Simulation summary

CoPt2Ni9 (P-3m1), biaxial ε∥ = -1%, (0001) plane by DFT (PBEsol) -> computed band gap 0.0 eV
Au2CuAgIn4Te8 (Amm2), +1% biaxial strain in the (001) plane by DFT (PBEsol) -> computed band gap 0.0 eV
Au4CoSn2S7 (C2) by WC (remark: not the ground state) -> computed band gap 0.5 eV